crystal, symmetry, case, theory, remark, result, experiment
MoSeS (molybdenum sulfide selenide), P6₃mc, -, HSE06+D3, -, volume 17.7 Å³ per atom, -
stannite Cu₂CdGeTe₄, -, -, r2SCAN+rVV10, -, density 6.06 g/cm³; energy above competing phases 13 meV/atom; cohesive energy 3.16 eV/atom, "density 6.12 g/cm³ (stannite, 300 K, X-ray)"
NiB, Cmcm, at 9 GPa, DFT (PBEsol), -, resistivity at 300 K 9.1 μΩ cm, NiB (Cmcm) at ambient pressure: resistivity 50 μΩ cm (298 K)
GaH₂(NH₂), Amm2, -, HSE06+D3, -, net magnetic moment 0.00 μB per atom, -
PmCl₂F, C2/c, -, hybrid DFT (HSE06), 4f levels left out, theoretical least direct gap 6.31 eV, -
Zn₄P₂Se, I-4m2, -, DFT (r2SCAN), -, density 4.94 g/cm³; cohesive energy 2.56 eV/atom, -
BaPb2F6, P-3m1, -, DFT (r2SCAN), -, formation energy -3.09 eV per atom, -
CaAgSb, F-43m, -, "a learned potential, quasi-harmonic to first order, on a structure that the potential relaxed and DFT didn't", -, mean linear thermal expansion at 300 K by a learned potential 16.9 10⁻⁶/K; mean linear thermal expansion from 300 to 1000 K by a learned potential 17.3 10⁻⁶/K; mean Grüneisen parameter at 300 K by a learned potential 1.84; thermal pressure coefficient at 300 K by a learned potential 2.87 MPa/K; thermal expansion along a at 300 K by a learned potential 16.9 10⁻⁶/K; thermal expansion along b at 300 K by a learned potential 16.9 10⁻⁶/K, -
Pr₃AgO₆, P-1, -, hybrid DFT (HSE06), 4f levels left out, theoretical least direct gap 2.58 eV, -
HfZrCAs, P3m1, -, DFT (r2SCAN), -, "density of states within about 0.2 eV of the Fermi level 0.567 states/eV per atom; mean Fermi velocity 3.274 10⁵ m/s; Drude plasma energy (mean over directions) 3.471 eV; Drude plasma energy (in the basal plane) 3.845 eV; Drude plasma energy (along c) 2.563 eV; resistivity times mean free path, ρλ (mean over directions) 15.13 10⁻¹⁶ Ω m²", -
Ca₃Os₂Ga₂Si₄, Immm, -, DFT (r2SCAN), -, density 5.89 g/cm³; cohesive energy 4.80 eV/atom; states at Fermi level 0.39 per eV per atom, -
Mn₃GeC, Pm-3m, -, DFT (r2SCAN), -, formation energy -0.10 eV per atom, -